Computed values

Crystal, Symmetry, Theory, Result
InAl2Ga2As5, "Imm2, orthorhombic", DFT (PBEsol), unit cell volume 474.5 Å³; number of atoms in the cell 20
BiScTe3, "R3m, rhombohedral", HSE06+D3, unit cell volume (hexagonal axes) 447.9 Å³; number of formula units Z 3; volume per atom 29.86 Å³
MoRh, "P4/mmm, tetragonal", DFT (r2SCAN), unit cell volume 28.97 Å³; number of formula units Z 1
W3Re, "R-3m, rhombohedral", DFT (r2SCAN), unit cell volume (hexagonal axes) 185.7 Å³; number of atoms in the cell 12
PtAu, R-3m, DFT (r2SCAN), "unit cell volume (hexagonal axes, Z = 3) 98.01 Å³; volume per atom 16.34 Å³"
MoRu2B2, "Cmmm, orthorhombic", DFT (r2SCAN), unit cell volume (Z = 2) 108.8 Å³; volume per atom 10.88 Å³
Ba2YInSe5, "Cmc21, orthorhombic", DFT (PBEsol), unit cell volume (36 atoms) 1044 Å³
CsZnI3, "C2/m, monoclinic", DFT (LDA), unit cell volume (Z = 4) 770.0 Å³
K2MgSiSe4, I-42m, r2SCAN+rVV10, unit cell volume (16 atoms) 415.7 Å³
Y2ScAlN4, "Pmmm, orthorhombic", vdW-DF3-opt2, unit cell volume 100.3 Å³; number of formula units Z 1
GaIn4AsSb4, "Cm, monoclinic", MACE-MPA-0 (machine-learned potential), unit cell volume 669.8 Å³; number of formula units Z 2
C2N4S2, "P21/c, monoclinic", r2SCAN+D4, unit cell volume 262.7 Å³; number of atoms in the cell 16
Co8Ni23Sn, "P4/mmm, tetragonal", DFT (r2SCAN), unit cell volume (32 atoms) 349.4 Å³; volume per atom 10.92 Å³
La2Sn2O7, Fd-3m, PET-OMAD-S (machine-learned potential), unit cell volume (88 atoms) 1236 Å³
Be4Si4SbAs7, "P1, triclinic", hybrid DFT (HSE06), unit cell volume 311.5 Å³; number of formula units Z 1
SnReF8, "P4/mmm, tetragonal", r2SCAN+rVV10, unit cell volume (Z = 1) 122.8 Å³; volume per atom 12.28 Å³
Li3Sr3Ni4N4, "Immm, orthorhombic", DFT (r2SCAN), unit cell volume 467.9 Å³; number of formula units Z 2; volume per atom 16.71 Å³
CuAu-ordered copper indium telluride, "P-4m2, tetragonal", PBE+D3, unit cell volume (Z = 1) 122.2 Å³
thallium, "Fm-3m, cubic", WC, unit cell volume (4 atoms) 113.7 Å³
CaC3, "Immm, orthorhombic", DFT (r2SCAN), unit cell volume (Z = 4) 194.7 Å³; volume per atom 12.17 Å³
NbVB8, "C2/m, monoclinic", hybrid DFT (HSE06), unit cell volume 167.6 Å³; number of formula units Z 2; volume per atom 8.380 Å³
InGa3Al8P12, P1, B3LYP, unit cell volume 515.0 Å³; number of atoms in the cell 24
body-centered cubic molybdenum, -, DFT (PBE), unit cell volume (2 atoms) 31.54 Å³
ringwoodite (magnesium orthosilicate), -, optB88-vdW, unit cell volume 540.9 Å³; number of atoms in the cell 56; volume per atom 9.660 Å³